r2SCAN predicts that BaSiO3 (space group #15) has a cell volume V (Z = 12) of 1027 Å³ and a volume per atom of 17.11 Å³.
PET-OMat-S+D3(BJ) (machine-learned potential) gives KAsS2 (space group #164) a cell volume V of 90.69 Å³ and a number of atoms in the cell of 4.
r²SCAN+rVV10 predicts that Na3Pr2YO6 (space group #12) has a cell volume V of 355.9 Å³ and a number of atoms in the cell of 24.
PBE gives cryolite-type Na3VF6 a cell volume V of 262.4 Å³ and a number of atoms in the cell of 20.
rigid-ion Morse (force field) gives rutile GeO2 (space group #136) a cell volume V (Z = 2) of 56.43 Å³ and a volume per atom of 9.404 Å³.
r2SCAN gives VMoAs2 (space group P3m1) a cell volume V (Z = 2) of 125.1 Å³.
r2SCAN predicts that WAl (space group #129) has a cell volume V (4 atoms) of 61.24 Å³ and a volume per atom of 15.31 Å³.
PBEsol predicts that ZrMoN2 (space group #187) has a cell volume V (4 atoms) of 43.62 Å³.
r²SCAN+rVV10 predicts that KNiH3 (space group Pm-3m) has a cell volume V (5 atoms) of 48.15 Å³.
r2SCAN gives GdIn31O48 (space group #148) a cell volume V (hexagonal axes, Z = 3) of 3166 Å³ and a volume per atom of 13.19 Å³.
PET-OMat-S (machine-learned potential) predicts that AlB2-type HfB2 (space group P6/mmm) has a cell volume V of 29.86 Å³ and a number of atoms in the cell of 3.
BLYP predicts that LiCu3TiS4 (space group #215) has a cell volume V of 178.6 Å³ and a number of atoms in the cell of 9.
r2SCAN predicts that FeNiSi (space group Pnma) has a cell volume V of 136.7 Å³ and a number of formula units Z of 4.
PBEsol gives VCo (space group #221) a cell volume V of 23.34 Å³, a number of atoms in the cell of 2 and a volume per atom of 11.67 Å³.
GFN1-xTB (tight binding) predicts that PbSi5C3Ge3 (space group P3m1) has a cell volume V (Z = 1) of 212.5 Å³.
r2SCAN gives Hf2MoAl3 (space group #166) a cell volume V (hexagonal axes, 18 atoms) of 313.9 Å³ and a volume per atom of 17.44 Å³.